DFT results

Al5C3N(0001)/KNdTe2(0001) interface by r2SCAN+rVV10 → interfacial work of separation 0.23 J/m2, smallest cross-interface atomic separation 3.22 Å, interface dipole (ID) 0.80 eV
P4mm BaTiO3(110) on P213 RuSi(110) by r2SCAN+rVV10 → interfacial work of separation 1.69 J/m2, smallest cross-interface atomic separation 1.66 Å, interface dipole (ID) -1.46 eV
P21/c ZnAs2(100) on Cmce Bi2TeO6(010) by r2SCAN+rVV10 → interfacial work of separation 1.11 J/m2, smallest cross-interface atomic separation 1.94 Å, interface dipole (ID) -1.25 eV
Sn(100)/PdCu3(110) interface, fit 2 by r2SCAN+rVV10 → interfacial work of separation 2.58 J/m2, smallest cross-interface atomic separation 2.56 Å, work function difference (Sn minus PdCu3) -0.316 eV
P21/c LaTaO4(001) on I41/amd ZrSiO4(110) by r2SCAN+rVV10 → interfacial work of separation 1.34 J/m2, smallest cross-interface atomic separation 2.01 Å, interface dipole (ID) -1.49 eV
Cmcm ZrSi(010) on R-3m SrSn2As2(0001) by r2SCAN+rVV10 → interfacial work of separation 0.89 J/m2, smallest cross-interface atomic separation 2.78 Å, work function difference (ZrSi minus SrSn2As2) 0.77 eV
Au(111)/MnAs(10-10) interface by r2SCAN+rVV10 → interfacial work of separation 1.51 J/m2, smallest cross-interface atomic separation 2.49 Å, work function difference (Au minus MnAs) 0.393 eV
Cu2O(111)/SrZnO2(001) interface by r2SCAN+rVV10 → interfacial work of separation 1.74 J/m2, smallest cross-interface atomic separation 1.87 Å, interface dipole (ID) 1.22 eV
Ti(0001)/BaF2(110) stack by r2SCAN+rVV10 (remark: this method failed a lab check: a work of adhesion's change between two substrates) → interfacial work of separation 0.880 J/m2, min(W_sep, 2γ_metal) 0.885 J/m2, θ_c 129 deg
BeO(10-10)/FeAs2(010) interface by r2SCAN+rVV10 → interfacial work of separation 0.351 J/m2, smallest cross-interface atomic separation 2.51 Å, interface dipole (ID) -0.0871 eV
P21/c MoO2(10-1) on R-3c Ga2O3(01-12) by r2SCAN+rVV10 (remark: this method failed a lab check: work of separation) → interfacial work of separation 2.28 J/m2
ScTaO4(010)/InGaZnO4(11-20) interface by r2SCAN+rVV10 → interfacial work of separation 1.17 J/m2, smallest cross-interface atomic separation 2.01 Å, interface dipole (ID) 0.201 eV